Computed values

AlTaO4 (C2/m), neutral V(Ta), μ_Ta at the Ta-rich limit; DFT-r2SCAN; unrelaxed defect formation energy: 19.55 eV; ΔM_net: 1 Bohr magnetons
La3Ni2B2N3 (I4/mmm), neutral N vacancy, site 2b at 0 0 0.5, N-rich; DFT-r2SCAN; unrelaxed defect formation energy: 3.43 eV
ScGe (Cmcm), neutral V(Ge), μ_Ge at the Ge-rich limit; DFT-r2SCAN; unrelaxed defect formation energy: 2.52 eV
PdAu2F8 (P21/c), neutral V(F), 4e (0.46, 0.73, 0.18), F-rich environment; DFT-r2SCAN; unrelaxed defect formation energy: 2.91 eV; ΔM_net: 1 Bohr magnetons
Ti3ZnO (Cmcm), neutral V(Ti), 8f (0, 0.37, 0.04), under titanium-rich growth conditions; DFT-r2SCAN; unrelaxed defect formation energy: 2.62 eV; ΔM_net: 0.0 Bohr magnetons
BaGa4O7 (P63/m), neutral O vacancy, site 2a at 0 0 0.25, O-rich; DFT-r2SCAN; unrelaxed defect formation energy: 5.32 eV; ΔM_net: 0.0 Bohr magnetons
TaIr (Pmma), neutral V(Ir), 2f site (0.25, 0.5, 0.54), under Ir-rich conditions; DFT-r2SCAN; unrelaxed defect formation energy: 3.76 eV; ΔM_net: 0.0 Bohr magnetons
Ag2ZnSnS4 (I-42m), neutral Zn vacancy, Zn-rich; DFT-r2SCAN; unrelaxed defect formation energy: 3.56 eV; ΔM_net: 0.0 Bohr magnetons